{"compound": "AlO8RbSe2", "space_group": "P-3m1", "method": "r²SCAN+rVV10", "density [g/cm³]": 3.59, "energy above competing phases [meV/atom]": 70, "cohesive energy [eV/atom]": 4.21}
{"compound": "ScSi5V5", "space_group": "C2/m", "method": "r2SCAN", "density [g/cm³]": 4.88}
{"compound": "Cu2Ge", "space_group": "P4/nmm", "method": "r2SCAN", "density [g/cm³]": 8.142, "mean distance to the nearest neighbour [Å]": 2.465, "lattice constant a [Å]": 3.698, "lattice constant c [Å]": 5.957, "shortest distance from Cu to another atom [Å]": 2.419}
{"compound": "Co4NbTi3", "space_group": "R-3m", "method": "PBEsol", "density [g/cm³]": 7.610, "mean distance to the nearest neighbour [Å]": 2.460, "lattice constant a [Å]": 4.101, "lattice constant c [Å]": 21.22, "mean distance from the Nb site to its 14 nearest neighbours [Å]": 2.774}